Computed values

Calculations on SrBe2P2 (I4/mmm) with HSE03 yield a cell volume (Z = 2) of 167.3 Å³.

With SOGGA, we obtain for Hg3Al3S3IBr2 (P31m) a unit cell volume (12 atoms) of 323.2 Å³.

With DFT (PBEsol), we obtain for Ca3GeN3 (R-3) a conventional cell volume (hexagonal axes) of 666.6 Å³ and a number of atoms in the cell of 42.

With r²SCAN+rVV10, we obtain for RbC6F (P-3m1) a cell volume V (Z = 2) of 204.6 Å³.

With DFT (PBEsol), we obtain for rutile GeO2 (P42/mnm) a cell volume of 56.55 Å³ and a number of formula units Z of 2.

Calculations on Ge7C (Pm) with hybrid DFT (HSE06) yield a unit cell volume of 158.5 Å³ and a number of atoms in the cell of 8.

With r²SCAN+U, we obtain for Ni2F5 (C2/c) a volume of the conventional unit cell of 312.5 Å³, a number of formula units Z of 4 and a volume per atom of 11.16 Å³.

With r²SCAN+rVV10, we obtain for K2AgNbS4 (Fddd) a volume of the unit cell (64 atoms) of 1719 Å³ and a volume per atom of 26.86 Å³.

Calculations on L21-TiNi2Al with DFT (r2SCAN) yield a unit cell volume (Z = 4) of 199.9 Å³.

With DFT (r2SCAN), we obtain for MgZnPt2O6 (R3) a unit cell volume (hexagonal axes) of 324.6 Å³ and a number of formula units Z of 3.

Calculations on Zr5Si2Bi2 (Cmce) with DFT (r2SCAN) yield a unit cell volume of 779.4 Å³ and a number of atoms in the cell of 36.

Calculations on WRu2Pt (Fm-3m) with PET-MAD-S 1.6 (machine-learned potential) yield a volume of the unit cell of 234.6 Å³ and a number of atoms in the cell of 16.

Calculations on YAgTe2 (P-3m1) with WC yield a conventional cell volume (4 atoms) of 109.8 Å³ and a volume per atom of 27.45 Å³.

Calculations on Sr2AgF7 (I4/mcm) with DFT (r2SCAN) yield a cell volume V (40 atoms) of 610.0 Å³.

Calculations on BaSi2 (P6/mmm) with DFT (r2SCAN) yield a unit cell volume (Z = 1) of 75.10 Å³.

Calculations on ZnIn3As3Se (R3m) with r²SCAN+rVV10 yield a cell volume V (hexagonal axes) of 642.2 Å³ and a number of atoms in the cell of 24.

Calculations on Fe5In (P-3m1) with PET-OMat-S (machine-learned potential) yield a cell volume of 78.50 Å³ and a number of atoms in the cell of 6.

Calculations on Sc2ZrGa (Pmm2) with DFT (PBEsol) yield a unit cell volume of 81.87 Å³ and a number of atoms in the cell of 4.

Calculations on Ba2RuNbO6 (Fm-3m) with DFT (PBEsol) yield a unit-cell volume of 519.2 Å³, a number of atoms in the cell of 40 and a volume per atom of 12.98 Å³.

Calculations on MnZn2InN (P4/mmm) with DFT (r2SCAN) yield a conventional cell volume of 74.29 Å³, a number of atoms in the cell of 5 and a volume per atom of 14.86 Å³.

With DFT (r2SCAN), we obtain for Ra2PbTeO6 (Fm-3m) a cell volume V (Z = 4) of 670.8 Å³.

Calculations on ZrSnS2Se2 (Pm) with PET-OMat-S+D3(BJ) (machine-learned potential) yield a volume of the conventional unit cell (Z = 1) of 143.3 Å³.

Calculations on ZrMo2AlN4 (P3m1) with DFT (r2SCAN) yield a unit cell volume of 99.23 Å³, a number of formula units Z of 1 and a volume per atom of 12.40 Å³.

With PET-OMat-S (machine-learned potential), we obtain for RbMnP (P4/nmm) a unit cell volume of 170.4 Å³ and a number of formula units Z of 2.

Calculations on SnAs3 (Pmm2) with vdW-DF3-opt2 yield a cell volume V of 92.63 Å³ and a number of atoms in the cell of 4.

Calculations on CdHg2Zn2S5 (R3m) with Stillinger-Weber (force field) yield a volume of the unit cell (hexagonal axes) of 1367 Å³, a number of formula units Z of 6 and a volume per atom of 22.78 Å³.

With DFT (r2SCAN), we obtain for ScTi2Fe3 (P4/mmm) a volume of the unit cell of 80.01 Å³ and a number of atoms in the cell of 6.

With DFT-LDA, we obtain for ordered Hf0.5Ti0.5NH (P4mm) a cell volume of 59.89 Å³, a number of atoms in the cell of 6 and a volume per atom of 9.982 Å³.

With B3LYP, we obtain for Mg2CdTeSe2 (Cmc2_1) a unit cell volume of 727.0 Å³ and a number of atoms in the cell of 24.

Calculations on Sr4Hf4O11 (Amm2) with DFT (PBEsol) yield a cell volume V (38 atoms) of 537.4 Å³.

With HISS, we obtain for Y5SiS4 (I4/m) a unit cell volume of 435.0 Å³ and a number of atoms in the cell of 20.

Calculations on Li2BeO2 (Amm2) with r²SCAN+rVV10 yield a conventional cell volume (Z = 2) of 88.30 Å³.